When Mn3Zn (P4/mmm) is calculated with r2SCAN, the electric field gradient (EFG) V_zz at zinc nuclei is -0.76 ×10²¹ V/m², the asymmetry parameter η of the Zn EFG tensor is 0.00, the unsigned quadrupole coupling constant (QCC) of Zn is 2.24 MHz and the max. NQR freq. (Zn) is 0.672 MHz.

When Ca2ZrPt7P3 (I-4m2) is calculated with HSE06, the atomic volume is 17.2 Å³/atom.

When V2Ni9Zn (P4/mmm) is calculated with r2SCAN, the nearest-neighbour bond length d(V–Ni) is 2.41 angstrom, the distance between nearest nickel atoms is 2.46 angstrom and the nearest-neighbour bond length d(Ni–Zn) is 2.49 angstrom.

When a defect pair of a substitutional Al impurity and a substitutional S impurity in diamond cubic Si is calculated with HSE06, the M_tot (q = +1) is 0 μ_B and the M_tot (q = 0) is 1 μ_B.

We ran r²SCAN+SOC on electrons in Mg2Sn2As3P (C2) and found that its (S²σ/τ)_max at room temperature subject to abs(S) ≥ 100 μV/K is 1.3 ×10¹⁰ W/(m K² s).

We ran r²SCAN+rVV10 on NbO2I (Pnma) and found that its hole mass parallel to the c-axis is 0.45 m₀, its hole effective mass along the b axis is 1.7 m₀ and its hole effective mass along [100] is 2.5 m₀.

When CaPd2AsP3 (Imm2) (ε_biax = -1.2% in the (001) plane) is calculated with PBEsol+DMFT, the maximum PM-phase persistent d-shell moment is 0.008 μ_B, the largest instantaneous d-electron local moment is 0.710 μ_B and the quasiparticle mass enhancement factor m*/m_b is 1.014.

We ran r²SCAN shifted to the HSE06 gap on K3Rh3NpS8 (R-3m) and found that its computed energy difference ΔE (absorption onset minus band gap) is 0.24 eV, its direct absorption edge (α = 10 μm⁻¹) is 2.80 eV, its α_direct at λ = 589 nm is 0.22 per μm and its limiting efficiency of a 0.5-micrometre-thick solar cell based on the direct absorption spectrum is 15.5 %.

We ran r²SCAN with HSE06 band edges on As on S's site in DyPS4 (I41/acd) (site 32g at 0.09 0.11 0.0) (remark: further charges may be stable; 4f levels left out) and found that its (+1/+3) level relative to the valence band maximum is 0.30 eV, its (+1/+3) level's depth below the conduction band minimum is 2.91 eV, its (-1/+1) level relative to the valence band maximum is 1.65 eV and its (-1/+1) level's depth below the conduction band minimum is 1.56 eV.

When a MoSi2-type TaNi2(110)/1T-PtTe2(0001) junction is calculated with r²SCAN+rVV10, the ideal work of separation is 1.89 J/m2, the minimum atom–atom distance between film and substrate is 2.41 angstrom and the contact potential V_c is 0.36 eV.

When CaLaSi2 (Pmc21) is calculated with r2SCAN, the μ_0M_s is 0.057 T and the spin polarization P at the Fermi energy is -33 %.

When OsI2Cl8 (C2/m) is calculated with r²SCAN+rVV10, the computed band-gap energy (incl. SOC) is 0.00 eV.

We ran HSE06 on NaBrF6 (C2/m) and found that its computed smallest valence-to-conduction band separation at the same k-point is 4.98 eV and its computed band-gap energy (incl. SOC) is 4.88 eV.

We ran r²SCAN+SOC on K2InGaO4 (I-4) and found that its band gap E_g including spin-orbit coupling (r2SCAN) is 2.84 eV.

We ran HSE12s on the (100) facet of CaMnFeGe2 (I-4m2) (3.9 Å thick film) and found that its net magnetization is 1.24 μB per atom.

We ran r2SCAN on EuPdSb (Pnma) and found that its electric field gradient (EFG) V_zz at europium nuclei is -2.00 ×10²¹ V/m², its asymmetry parameter η of the Eu EFG tensor is 0.91, its unsigned quadrupole coupling constant (QCC) of Eu is 43.6 MHz, its max. NQR freq. (Eu) is 11.7 MHz, its electric field gradient (EFG) V_zz at palladium nuclei is 3.71 ×10²¹ V/m² and its asymmetry parameter η of the Pd EFG tensor is 0.40.